Simulation summary

K3ZnNO3Cl4 (Pnma, no. 62) was studied in r2SCAN meta-GGA, where its largest phonon frequency in the Brillouin zone equals 1439 cm-1, its maximum longitudinal phonon frequency at the Gamma point equals 1439 cm-1, its mean phonon frequency equals 279 cm-1, its TD derived from the average phonon frequency equals 535 K, its largest phonon band gap equals 408 cm-1 and its ZPE equals 51.9 meV per atom.

In experiments on VLaO3 (Pnma), the Debye temperature is 235 K. monoclinic VLaO3 was studied in r2SCAN+U, where its largest phonon frequency in the Brillouin zone equals 678 cm-1, its mean phonon frequency equals 319 cm-1, its TD derived from the average phonon frequency equals 612 K, its largest phonon band gap equals 67 cm-1, its ZPE equals 59.3 meV per atom and its mass-specific isochoric heat capacity at 298 K equals 0.421 J g⁻¹ K⁻¹.

Within r2SCAN meta-GGA, NaHoGeO4 (Pnma) is found to have a largest phonon frequency in the Brillouin zone of 859 cm-1, a maximum longitudinal phonon frequency at the Gamma point of 859 cm-1, a mean phonon frequency of 346 cm-1, a TD derived from the average phonon frequency of 664 K, a largest phonon band gap of 101 cm-1 and a ZPE of 64.4 meV per atom.

BaSiTeO6 (P-31c) was studied in r2SCAN meta-GGA, where its largest phonon frequency in the Brillouin zone equals 815 cm-1, its mean phonon frequency equals 425 cm-1, its TD derived from the average phonon frequency equals 815 K, its largest phonon band gap equals 34 cm-1, its ZPE equals 79.0 meV per atom and its mass-specific isochoric heat capacity at 298 K equals 0.400 J g⁻¹ K⁻¹.

As measured, MoC (phase not stated) has a Debye temperature of 620 K. gamma-MoC (P-6m2, no. 187) was studied in r2SCAN meta-GGA, where its largest phonon frequency in the Brillouin zone equals 721 cm-1, its mean phonon frequency equals 436 cm-1, its TD derived from the average phonon frequency equals 837 K, its largest phonon band gap equals 117 cm-1, its ZPE equals 81.2 meV per atom and its mass-specific isochoric heat capacity at 298 K equals 0.319 J g⁻¹ K⁻¹.

Within r2SCAN meta-GGA, Pt4Mg8B (Fd-3m, no. 227) is found to have a largest phonon frequency in the Brillouin zone of 507 cm-1, a mean phonon frequency of 203 cm-1, a TD derived from the average phonon frequency of 390 K, a largest phonon band gap of 166 cm-1, a ZPE of 37.8 meV per atom and a mass-specific isochoric heat capacity at 298 K of 0.298 J g⁻¹ K⁻¹.

CuAlTeS (Cc) was studied in r2SCAN meta-GGA, where its largest phonon frequency in the Brillouin zone equals 450 cm-1, its maximum longitudinal phonon frequency at the Gamma point equals 450 cm-1, its mean phonon frequency equals 200 cm-1, its TD derived from the average phonon frequency equals 384 K, its largest phonon band gap equals 35 cm-1 and its ZPE equals 37.2 meV per atom.

Within r2SCAN+rVV10, anti-CdCl2-type Cs2O (R-3m, no. 166) is found to have a largest phonon frequency in the Brillouin zone of 340 cm-1, a maximum longitudinal phonon frequency at the Gamma point of 340 cm-1, a mean phonon frequency of 112 cm-1, a TD derived from the average phonon frequency of 215 K, a largest phonon band gap of 35 cm-1 and a ZPE of 20.9 meV per atom.